PbTiAs$_2$O$_8$ (space group C2/m) by TASK => onset of the high-absorption region (α ≥ 10/μm) 4.044 eV, optical reflectivity at a wavelength of 589 nm 10.41 %, optical constant n at 589 nm 1.953, optical constant k at λ = 589 nm 0.000, optical constant n at 193 nm 2.060, optical constant k at λ = 193 nm 0.519
InSbS$_4$ (space group Imma), at 600 K by r2SCAN meta-GGA => κ$_L$ along a in a single 100 nm grain 2.0 W/m-K, lattice thermal conductivity κ$_L$ of an individual 100 nm crystallite along the b axis 1.5 W/m-K, intragranular κ$_{lat}$ along the c axis (grain size 100 nm) 1.5 W/m-K